compound; space group; system; functional; remark; result
BaSrPdAl; #160; -; r2SCAN+rVV10; -; "unscreened plasma energy of the conduction electrons 3.04 eV; smallest eigenvalue of the unscreened plasma frequency tensor 2.11 eV; lowest-energy plasmon 5.64 eV; negative of the ratio of the real to the imaginary part of the permittivity at 633 nm 1.1; fraction of incident sunlight absorbed by an opaque specimen 37 %; T_vis of a 10 nm film 53 %"
Ti2As; #139; -; PBEsol; -; atomic volume 16 Å^3/atom
Eu3Mg5Si5; #62; -; r2SCAN; -; "Eu-5d N(EF) per eV per Eu atom 0.21; Eu-4f N(EF) per eV per Eu atom 0.13; Si-3p N(EF) per eV per Si atom 0.095"
Na2AgCdCl5; #36; -; r2SCAN+rVV10; -; "electron DOS mass mde 0.39 m0; electron effective density of states (Nc) at 300 K 6.2e+18 cm⁻³; energy difference between the first and second conduction bands 0.80 eV; hole effective mass 6.7 m0; valence-band density-of-states effective mass 9.4 m0; Nv at 300 K 7.2e+20 cm⁻³"
HfTi3Si4; Pmmm; -3% uniaxial strain along [100]; vdW-DF-cx; -; D(E) averaged from about 0.2 eV below to about 0.2 eV above EF 0.583 states/eV per atom
Sr4Ca3MnO8; #166; -; HSE06; -; max abs(m) in Mn atomic spheres 4.44 Bohr magnetons
SrPtGa; P213; -; PET-OMat-S (machine-learned potential); -; formation energy -0.8 eV atom⁻¹
half-Heusler NbRuSb; -; niobium vacancy (V_Nb), in the growth regime where the defect forms most readily; r2SCAN with HSE06 band edges; -; "formation energy at the VBM for charge state +3 2.51 eV; formation energy at the VBM for charge state +2 2.00 eV; formation energy at the VBM for charge state +1 1.59 eV; formation energy at the VBM for charge state 0 2.32 eV; formation energy at the VBM for charge state -1 3.03 eV; formation energy at the VBM for charge state -2 3.73 eV"
Ag3BiTe4; #12; -; r2SCAN+rVV10; has imaginary modes; phonon cut-off frequency ν_max 164 cm⁻¹
ScTaB4; Immm; -; r2SCAN; -; "unscreened plasma energy of the conduction electrons 4.49 eV; smallest eigenvalue of the unscreened plasma frequency tensor 4.42 eV; lowest-energy plasmon 22.20 eV; negative of the ratio of the real to the imaginary part of the permittivity at 633 nm 0.03; fraction of incident sunlight absorbed by an opaque specimen 43 %; T_vis of a 10 nm film 24 %"
C18H14ClN3; P-1; -; r2SCAN+rVV10 shifted to the HSE06 gap; -; "refractive index at 589 nm for light polarized at 41° to b 1.65; refractive index n for 589 nm light polarised at 27° to the c axis 1.94; refractive index at 589 nm for light polarized at 51° to b 2.26"
K2SnMg2Te4; #12; -; MS1; -; formation energy -0.9 eV atom⁻¹
Ta4Rh; #87; -; r2SCAN; -; "total DOS at the Fermi energy calculated with SOC 0.63 per eV per atom; E_coh with spin-orbit coupling 7.31 eV atom⁻¹"
BaCeN2; #194; -; r2SCAN; -; "effective mass of holes in the a–b plane 0.98 m0; effective mass of holes in the c direction 0.92 m0"
La2Ag2O2TeSe; P4mm; -; r2SCAN; -; "vib. free energy (50 K) 30 meV/atom; vib. free energy (100 K) 24 meV/atom; vib. free energy (200 K) 1 meV/atom; vib. free energy (298 K) -33 meV/atom; vib. free energy (600 K) -180 meV/atom; vib. free energy (1000 K) -434 meV/atom"
Ca2YTaN4; #10; -; r2SCAN; -; ΔE(VB1–VB2) 0.11 eV